| Formula | Space group | Method | Interband ε2 (3 eV) | Interband ε2 (5 eV) |
|---|---|---|---|---|
| Ca2Ir3Ga | R-3m, no. 166 | r²SCAN | 9.3 | 6.0 |
| Y2IrGe2 | P4/mbm, no. 127 | r²SCAN | 16 | 9.9 |